{"compound": "Co1−xAlx (x = 0.746)", "space_group": "Fm-3m", "system": "randomly substituted solid solution", "method": "r2SCAN", "remark": "The cell didn't keep the structure that is given, since its atoms moved up to 2.0 Å from their sites and it was strained by 9%, so its values are those of a distorted form", "ΔE_mix [meV atom⁻¹]": -179.8, "regular-solution interaction parameter [eV per shared site]": -0.949, "total spin moment per atom [μ_B/atom]": 0.07, "crystal density [g/cc]": 4.06, "excess volume over the linear Vegard interpolation between end members [%]": 0.6}
{"compound": "AgxCu1−xGaO2 (x = 0.233)", "space_group": "R-3m", "system": "randomly substituted solid solution", "method": "r2SCAN", "ΔE_mix [meV atom⁻¹]": 10.3, "regular-solution interaction parameter [eV per shared site]": 0.230, "crystal density [g/cc]": 6.55, "excess volume over the linear Vegard interpolation between end members [%]": 0.0}